MACE-MPA-0 (machine-learned potential) run on BeAg₂GeO₄ [I4̄] finished: unit cell volume (Z = 2) = 196.8 Å³, volume per atom = 12.30 Å³
PBEsol run on SrGe₃Si [I4mm] finished: unit cell volume (Z = 2) = 213.4 Å³
PBE run on Zn5Sb [R32] finished: unit cell volume (hexagonal axes) = 356.8 Å³, number of formula units Z = 3
r2SCAN+rVV10 run on HgGe₄Br₈ [C2/m] finished: unit cell volume = 809.1 Å³, number of formula units Z = 2